Calculated properties

BaSr$_3$Ti$_4$O$_{12}$ in Im$\bar{3}$m, #229 / r²SCAN+rVV10 / conventional cell volume: 482.8 Å³ / number of formula units Z: 2
ZrSnS$_2$Se$_2$ in Cm, #8 / rVV10 / unit cell volume (Z = 2): 305.1 Å³
Tl$_4$CdI$_6$ in P4/mnc, #128 / LAK / unit cell volume: 915.0 Å³ / number of formula units Z: 2
Cu$_3$Ir$_4$Pb$_2$ in P$\bar{3}$m1, #164 / BLYP (remark: doubtful: it relaxed to a cell whose proportions differ from the given one's by over 8%) / unit cell volume (9 atoms): 158.4 Å³ / volume per atom: 17.60 Å³
HfTaNbO7 in P1 / r²SCAN+rVV10 / conventional cell volume (20 atoms): 201.2 Å³
La4Rh3As2Te2 in Imm2 / PBE / unit cell volume: 551.5 Å³ / number of atoms in the cell: 22 / volume per atom: 25.07 Å³
Yb3LuCo8 in P-4m2 / MACE-MPA-0 (machine-learned potential) / unit-cell volume (Z = 1): 179.4 Å³ / volume per atom: 14.95 Å³
Cs$_2$MnI$_5$Br in I4mm, #107 / HSE06 / cell volume V: 775.8 Å³ / number of formula units Z: 2
Nb$_3$CrO$_8$ in Immm, #71 / PBE / volume of the conventional unit cell: 275.7 Å³ / number of formula units Z: 2
InGaAlN3 in Cm / PET-OMAD-S+D3(BJ) (machine-learned potential) / unit cell volume: 144.7 Å³ / number of atoms in the cell: 12 / volume per atom: 12.06 Å³
BAlAsSb in P3m1 / PBEsol / conventional cell volume: 81.94 Å³ / number of formula units Z: 1
Al$_2$In$_2$PAsSb$_2$ in Fmm2, #42 / r2SCAN / cell volume: 895.2 Å³ / number of atoms in the cell: 32
In$_2$BSbAs$_2$ in Imm2, #44 / r2SCAN / unit-cell volume (Z = 2): 299.5 Å³
SrS in P6$_3$/mmc, #194 / r2SCAN / unit cell volume: 110.7 Å³ / number of formula units Z: 2
KFeCrS3 in P21/m / r2SCAN / unit cell volume: 250.2 Å³ / number of formula units Z: 2
Ge9Si in R3m / GFN1-xTB (tight binding) / unit cell volume (hexagonal axes): 724.0 Å³ / number of formula units Z: 3
Mo$_2$N in C2/m, #12 / r2SCAN / unit-cell volume: 432.0 Å³ / number of atoms in the cell: 36
Fr3MoCl6 in P-31c / r²SCAN+U+rVV10 / unit-cell volume (20 atoms): 822.4 Å³
CaPbF$_4$ in P4/mmm, #123 / LDA / unit cell volume (Z = 1): 86.43 Å³ / volume per atom: 14.40 Å³
MgCu$_2$SnS$_4$ in I$\bar{4}$2m, #121 / PBEsol / cell volume (16 atoms): 323.7 Å³
ScAlO3 in R3c / PBE / conventional cell volume (hexagonal axes): 300.9 Å³ / number of atoms in the cell: 30
Ag$_2$HfS$_3$ in C2/m, #12 / r2SCAN / unit-cell volume: 478.1 Å³ / number of formula units Z: 4 / volume per atom: 19.92 Å³
BaGdO in P4/mmm, #123 / r2SCAN / unit cell volume (Z = 4): 420.2 Å³ / volume per atom: 35.02 Å³
WVMo$_2$S$_8$ in P$\bar{6}$m2, #187 / HSE06+D3(BJ) / cell volume V (Z = 1): 198.9 Å³